Simulation summary

Calculations on tetragonal YTiGe (I4/mmm, No. 139) with r2SCAN yield a convex hull distance ΔE_hull of 0.0 meV per atom, a cohesive energy of the solid of 5.04 eV/atom, a density of states at the Fermi energy of 0.45 per eV per atom, a Sommerfeld parameter γ from the bare DOS at E_F of 3.15 mJ/(mol K²) and a density of 5.47 g/cm³. Calculations on Y(CO3)2 (I-42d) with r2SCAN yield a convex hull distance ΔE_hull of 128 meV per atom, a cohesive energy of the solid of 6.04 eV/atom, a density of states at the Fermi energy of 0.67 per eV per atom, a Sommerfeld parameter γ from the bare DOS at E_F of 14.31 mJ/(mol K²) and a density of 3.34 g/cm³. Calculations on orthorhombic YFe7Co5 (Imm2, No. 44) with r2SCAN yield a convex hull distance ΔE_hull of 85 meV per atom, a cohesive energy of the solid of 4.74 eV/atom, a density of states at the Fermi energy of 0.63 per eV per atom, a Sommerfeld parameter γ from the bare DOS at E_F of 19.4 mJ/(mol K²) and a density of 7.74 g/cm³. With r2SCAN, we obtain for orthorhombic Ni2Pt (Pnma, No. 62) a convex hull distance ΔE_hull of 6 meV per atom, a cohesive energy of the solid of 5.09 eV/atom, a density of states at the Fermi energy of 1.12 per eV per atom, a Sommerfeld parameter γ from the bare DOS at E_F of 7.95 mJ/(mol K²), a density of 14.03 g/cm³ and a ΔH_f (incl. SOC) of -0.093 eV/atom. Calculations on tetragonal BaCu4Si2 (I4/mcm, No. 140) with r2SCAN yield a convex hull distance ΔE_hull of 77 meV per atom, a cohesive energy of the solid of 4.03 eV/atom, a density of states at the Fermi energy of 0.38 per eV per atom, a Sommerfeld parameter γ from the bare DOS at E_F of 6.23 mJ/(mol K²) and a density of 6.57 g/cm³. With r2SCAN, we obtain for rhombohedral SrPtGe2 (R-3m, No. 166) a convex hull distance ΔE_hull of 45 meV per atom, a cohesive energy of the solid of 4.55 eV/atom, a density of states at the Fermi energy of 0.30 per eV per atom, a Sommerfeld parameter γ from the bare DOS at E_F of 2.84 mJ/(mol K²), a density of 8.13 g/cm³ and a ΔH_f (incl. SOC) of -0.735 eV/atom. Calculations on rhombohedral ordered SrMg1.5Cd0.5 (R-3m, No. 166) with r2SCAN yield a convex hull distance ΔE_hull of 15 meV per atom, a cohesive energy of the solid of 1.81 eV/atom, a density of states at the Fermi energy of 0.73 per eV per atom, a Sommerfeld parameter γ from the bare DOS at E_F of 5.13 mJ/(mol K²) and a density of 3.31 g/cm³. Calculations on rhombohedral Fe3Rh4Zn (R-3m, No. 166) with r2SCAN yield a convex hull distance ΔE_hull of 0.0 meV per atom, a cohesive energy of the solid of 4.99 eV/atom, a density of states at the Fermi energy of 0.31 per eV per atom, a Sommerfeld parameter γ from the bare DOS at E_F of 5.84 mJ/(mol K²) and a density of 9.99 g/cm³.